Simulation summary

DFT (r2SCAN) run on Ca1 Co1 Hf2 N4 (Cmcm, #63) finished: cohesive energy with SOC = 6.15 eV/atom
r2SCAN+U run on Ni1 O6 Ru1 Sb1 (Cmmm, #65) finished: largest site-resolved magnetic moment = 1.65 μ_B, magnetic polarization J = 0.00 T, energy by which FM order is favored over the best competing order = -107.2 meV per magnetic atom
r2SCAN+U run on Ba1 Fe2 O5 Y1 (Pmma, #51) finished: calculated minimum direct energy gap = 1.42 eV
BEEF-vdW run on Mg2 O4 Ti1 (P-3m1, #164) finished: average volume per atom = 11.8 Å^3/atom